Compound & Symmetry & System & Functional & Result \\
\hline
chalcopyrite CdSiAs2 & I-42d & electrons & PBEsol on HSE06 bands & drift mobility at 300 K 4400 cm²/(V s); weighted mobility at 300 K 110 cm²/(V s); diffusion coefficient at 300 K 110 cm²/s; momentum relaxation time at 300 K 230 fs; acoustic branches share of resistance to nearest 5 percent 5; conductivity mass at 300 K 0.092 m_e \\
cubic Al8SbAs7 & F-43m & electrons in the conduction band & PBEsol on HSE06 bands & drift mobility at 300 K 760 cm²/(V s); weighted mobility at 300 K 100 cm²/(V s); diffusion coefficient at 300 K 20 cm²/s; momentum relaxation time at 300 K 120 fs; acoustic branches share of resistance to nearest 5 percent 5; conductivity mass at 300 K 0.29 m_e \\
zinc aluminate spinel & - & hole carriers & PBEsol on HSE06 bands & drift mobility at 300 K 16 cm²/(V s); weighted mobility at 300 K 350 cm²/(V s); diffusion coefficient at 300 K 0.41 cm²/s; momentum relaxation time at 300 K 17 fs; acoustic branches share of resistance to nearest 5 percent 20; conductivity mass at 300 K 2.0 m_e \\
CuAu-ordered InGaP2 & - & hole carriers & PBEsol on HSE06 bands with spin–orbit coupling & drift mobility at 300 K (a) 310 cm²/(V s); drift mobility at 300 K (c) 260 cm²/(V s) \\